tetragonal BeTa$_2$ (No. 140) was studied in PET-OMAD-S (machine-learned potential), where its volume of the conventional unit cell equals 173.5 Å³ and its number of formula units Z equals 4.

orthorhombic CrVB$_4$ (No. 47) was studied in r2SCAN+rVV10, where its volume of the conventional unit cell equals 46.53 Å³, its number of formula units Z equals 1 and its volume per atom equals 7.755 Å³.

Pr3BiTe2 (Cmmm) was studied in r2SCAN+rVV10, where its volume of the conventional unit cell (24 atoms) equals 797.3 Å³.

Within HISS, tetragonal Ir$_2$Zr$_2$Ca (No. 139) is found to have a volume of the conventional unit cell (10 atoms) of 222.9 Å³.

ScTi2B4 (Immm) was studied in BEEF-vdW, where its volume of the conventional unit cell equals 144.7 Å³, its number of formula units Z equals 2 and its volume per atom equals 10.34 Å³.

BeCd6Se5Te2 (R3m) was studied in PBEsol, where its volume of the conventional unit cell (hexagonal axes) equals 1182 Å³, its number of atoms in the cell equals 42 and its volume per atom equals 28.15 Å³.

Within r²SCAN, Tc3Si2Te6 (P-31c) is found to have a volume of the conventional unit cell (Z = 2) of 523.2 Å³ and a volume per atom of 23.78 Å³.

Within PBEsol, orthorhombic NiCo$_3$Si$_8$ (No. 47) is found to have a volume of the conventional unit cell (12 atoms) of 150.8 Å³.

CdZnS2 (P3m1) was studied in PET-MAD-S 1.6 (machine-learned potential), where its volume of the conventional unit cell (4 atoms) equals 89.51 Å³.

trigonal Ta$_2$BSe$_2$ (No. 164) was studied in HSE06+D3, where its volume of the conventional unit cell (5 atoms) equals 83.65 Å³.

orthorhombic UIBr$_2$ (No. 63) was studied in r2SCAN+rVV10, where its volume of the conventional unit cell (Z = 4) equals 517.6 Å³.

Within r2SCAN+rVV10, monoclinic CdAg$_2$TlCl$_8$ (No. 10) is found to have a volume of the conventional unit cell (Z = 1) of 298.9 Å³.

Within r²SCAN, Cs2PdF6 (P-3m1) is found to have a volume of the conventional unit cell (Z = 1) of 166.7 Å³.

SrTiO3 (P4mm) was studied in PBEsol, where its volume of the conventional unit cell (Z = 1) equals 59.36 Å³.

Within r²SCAN, tetragonal AgCuCa$_{10}$ (No. 139) is found to have a volume of the conventional unit cell (Z = 2) of 867.6 Å³.

Within PBEsol, zinc-blende MgS is found to have a volume of the conventional unit cell (8 atoms) of 180.2 Å³.